Compound & Symmetry & Method & Result \\
\hline
PbHgS$_{2}$ & #160 & LDA & cell volume V (hexagonal axes) 267.4 Å³; number of atoms in the cell 12 \\
YZrF$_{6}$ & #225 & LDA & cell volume V 591.9 Å³; number of formula units Z 4 \\